* LiAg2IBr6 (space group P1, triclinic): r2SCAN+rVV10 shifted to the HSE06 gap computed excess of the optical onset over the energy gap 0.02 eV, E_onset (direct absorption, α = 10/μm) 1.56 eV, ideal solar cell efficiency for a 0.5 μm thick absorber with direct absorption only 32.4 %
* Ag2CdGeTeSe3 (space group Cm, monoclinic), Se-site N, Wyck. 2a, frac. coords. 0.85 0 0.71: r2SCAN+rVV10 with HSE06 band edges transition level ε(0/-1) measured from the VBM 0.03 eV, transition level ε(0/-1) measured down from the CBM 0.66 eV
* SrCuNiF6 (space group C2, monoclinic), neutral interstitial Cu, 27-atom simulation cell: LC-ωPBE (remark: doubtful) computed widest gap in the density of states around EF 5.480 eV
* Ruddlesden-Popper Ba2ZrO4 (space group I4/mmm, tetragonal), at 6 GPa: DFT-PBEsol computed minimum direct energy gap 3.143 eV
* Cs(H3PO4)(H2PO4) (space group P21/c): DFT (r2SCAN) electron density-of-states effective mass 0.51 m_0, effective conduction band density of states (300 K) 9e+18 per cm³, energy offset of the second conduction band from the first 1.18 eV, hole effective mass mp* 30 m_0, valence band DOS mass 18 m_0, Nv at 300 K 1.9e+21 per cm³
* barium disulfide (0001) surface (space group P63/mmc, hexagonal): r2SCAN+rVV10 E_vac − E_VBM 5.23 eV
* Sr2Pt3ZnAs4 (space group P-4m2, tetragonal): DFT (r2SCAN) Sr 4d partial density of states at the Fermi level per eV per Sr atom 0.14, Pt 5d partial density of states at the Fermi level per eV per Pt atom 0.22, Zn 3d partial density of states at the Fermi level per eV per Zn atom 0.007, As 4s partial density of states at the Fermi level per eV per As atom 0.026, As 4p partial density of states at the Fermi level per eV per As atom 0.25
* Mn3Rh4Ge (space group I4/mmm, tetragonal): DFT (r2SCAN) reflectance (λ = 450 nm) 46 %, reflectance (λ = 550 nm) 49 %, reflectance (λ = 633 nm) 52 %, reflectance (λ = 650 nm) 53 %
* AuIn5Te8 (space group C2, monoclinic): r2SCAN+rVV10 u_rms(Au) along a at 298 K 0.204 Å, rms displacement of Au along the b axis at 298 K 0.177 Å, rms thermal displacement of Au atoms parallel to c at 298 K 0.189 Å, u_rms(In) along a at 298 K 0.136 Å, rms displacement of In along the b axis at 298 K 0.134 Å, rms thermal displacement of In atoms parallel to c at 298 K 0.135 Å
* CdScHf2N2 (10-11) surface (space group P63/mmc, hexagonal): DFT (r2SCAN) specific surface energy 1.74 J/m2
* Be5Zn7P8 (space group P-4m2, tetragonal): DFT (r2SCAN) ε_misfit on Si(001) (best match with symmetry retained) 0.1 %, lattice mismatch strain with Si(001) for the best simple match that retains symmetry 0.1 %, ε_misfit on Si(001) (best simple lattice match) 0.1 %
* CoFe3Rh8O16 (space group P-4m2, tetragonal), gap: HSE06, wavelength: 496, thickness: 200: r2SCAN+U with independent particles and HSE06's gap, where absorption reaches 1 per μm (remark: by direct transitions alone, 0.08 eV above the indirect gap) absorption onset (α = 1 μm⁻¹) 2.07 eV